First-principles data

| compound | space group | case | functional | remark | E_f [eV] |
|---|---|---|---|---|---|
| LaYCu2O2Te2 | P4mm | neutral Y vacancy defect (Vac_Y), under yttrium-rich conditions | r²SCAN | - | 6.2 |
| Sr4V3O10 | I4/mmm | neutral O vacancy, O-rich | r²SCAN | - | 4.2 |
| Y2Rh3Sn5 | Cmc2_1 | neutral Sn vacancy defect (Vac_Sn), 4a site (0, 0.21, 0.24), Sn-rich conditions | r²SCAN | - | 1.8 |
| D019 MoRh3 | P63/mmc | neutral Rh vacancy, Rh-rich | r²SCAN | - | 2.3 |
| AgSeO3 | - | neutral antisite Se on the Ag sublattice (Se_Ag) in a sheet, pure-element reservoirs, 20-atom supercell | HSE | doubtful: it includes the strain energy of another functional's geometry | -3.1 |
| YFe2O4 | C2/m | neutral interstitial Fe (Fe_i), pure-element reservoirs, 28-atom supercell | r²SCAN | - | 2.3 |
| Pt5Se7Te3 | P3m1 | neutral Pt vacancy defect (Vac_Pt) (site 2 of 5), pure-element reservoirs, 45-atom supercell | rev-vdW-DF2 | doubtful | 1.9 |
| MgB2GeO6 | R-3 | neutral O vacancy defect (Vac_O), pure-element reservoirs, 40-atom supercell | AM05 | doubtful: it includes the strain energy of another functional's geometry | 5.4 |
| Nb2AsP | Cm | neutral Nb vacancy defect (Vac_Nb) (site 4 of 4), pure-element reservoirs, 24-atom supercell | optB88-vdW | doubtful: it includes the strain energy of another functional's geometry | 3.6 |
| Mg2CoNiIr2 | Ama2 | neutral Mg vacancy defect (Vac_Mg), under magnesium-rich conditions | r²SCAN | - | 2.8 |
| Ba2CuO2F2 | I4/mmm | neutral O vacancy defect (Vac_O), pure-element reservoirs, 35-atom supercell | HSE | doubtful: it includes the strain energy of another functional's geometry | 1.8 |
| InVO4 | Pnc2 | neutral antisite In on the vanadium sublattice (In_V), pure-element reservoirs, 24-atom supercell | r²SCAN | - | 7.2 |